Computed values

At the r2SCAN meta-GGA level, orthorhombic BaGaF₅ [P2₁2₁2₁] shows a cell volume V (28 atoms) of 390.0 Å³ and a volume per atom of 13.93 Å³. At the HSE06 hybrid DFT level, brownmillerite Sr₂In₂O₅ [Ima2] shows a cell volume V (36 atoms) of 559.8 Å³ and a volume per atom of 15.55 Å³.